Simulation summary

[r²SCAN] Au6GaAl2 (C2/c): density of states at the Fermi energy = 0.29 per eV per atom
[r2SCAN+rVV10 shifted to the HSE06 gap] C20H14N4 (P-1): direct absorption onset at α = 1 μm⁻¹ = 2.79 eV, calculated absorption threshold measured from the band-gap energy = 0.12 eV, direct absorption onset at α = 10 μm⁻¹ = 2.79 eV, optical absorption coefficient for vertical transitions at a wavelength of 589 nm = 0.00 per μm, ideal solar cell efficiency for a 0.5 μm thick absorber with direct absorption only = 6.0 %
[PBEsol+D3(BJ)] B4SbAsP2 (Pm), 1 + 1 superlattice (remark: doubtful: the gap is so narrow that the bands may be inverted): harmonic average of the effective mass of holes over crystal directions = 0.336 m_0
[WC] monoclinic RhPt8Pd2 (#12), (100) facet, 6.8-Å-thick slab: calculated band gap Eg = 0.00 eV
[r2SCAN+rVV10 shifted to the HSE06 gap] orthorhombic BaSbTe3 (#19): calculated absorption threshold measured from the band-gap energy = 0.31 eV, direct absorption onset at α = 10 μm⁻¹ = 1.20 eV, optical absorption coefficient for vertical transitions at a wavelength of 589 nm = 54 per μm, ideal solar cell efficiency for a 0.5 μm thick absorber with direct absorption only = 17.6 %
[r2SCAN+U+rVV10] rhombohedral PbMn3I8 (#166): largest sphere-integrated spin magnetic moment = 4.65 Bohr magnetons
[r²SCAN] tetragonal V3Ge (#123): interband imaginary permittivity ε″ at 3 eV = 17, interband imaginary permittivity ε″ at 5 eV = 11
[PBEsol] hexagonal YTeF (#186): C13 = 34.54 GPa, C33 = 136.7 GPa, C44 = 11.12 GPa, νH = 0.348, isotropic aggregate VP = 4.014 km s⁻¹, polycrystalline shear wave velocity = 1.936 km s⁻¹
[r2SCAN+rVV10] rhombohedral TlDyS2 (#166): compression modulus = 53 GPa
[r²SCAN] rhombohedral Sc3NbNi8 (#160): number of electrons in occupied 3d states per Sc atom = 1.9, band center ε_3d − EF of occupied Sc states = -2.43 eV, number of electrons in occupied 4d states per Nb atom = 4.4, band center ε_4d − EF of occupied Nb states = -2.67 eV, number of electrons in occupied 3d states per Ni atom = 8.8, band center ε_3d − EF of occupied Ni states = -2.25 eV
[r²SCAN] hexagonal VCr2As3 (#193): average volume per atom = 16.7 Å³/atom
[r²SCAN] NaFeCuAsTe (P3m1): largest atomic magnetic moment = 3.28 Bohr magnetons, Js = 0.00 T, FM stabilisation energy against the most favourable competing order = -297 meV per magnetic atom
[r2SCAN+rVV10] hexagonal La6CuSb2 (#189): ωp = 1.93 eV, square root of the mean-square Fermi velocity = 2.47 ×10⁵ m/s, interconnect figure of merit ρλ = 35.3 ×10⁻¹⁶ Ω m², lowest plasma frequency ωp = 1.67 eV, maximum plasma frequency = 2.36 eV, ρ0λ along the best axis = 23.3 ×10⁻¹⁶ Ω m²
[MACE-MPA-0 (machine-learned potential)] monoclinic AlPt2Si2 (#12): lowest ω_opt(Γ) (< 0 if imaginary) = 72.78 1/cm
[r2SCAN+rVV10 with HSE06 band edges] monoclinic BiO2(11-1)/tetragonal SnO2(110) heterojunction: hole barrier from BiO2 into SnO2 = 0.42 eV, electron barrier from SnO2 into BiO2 = -0.12 eV
[r2SCAN+rVV10] amorphous As0.19Sb0.22Se0.59 (remark: a learned potential made the glass; its conductivities tend to be high): Cahill-Pohl minimum thermal conductivity at 300 K = 0.26 W/m-K, Cahill-Pohl minimum thermal conductivity at high temperature = 0.26 W/m-K, speed of sound (longitudinal) = 2.22 km s⁻¹, shear-wave velocity VS = 1.17 km s⁻¹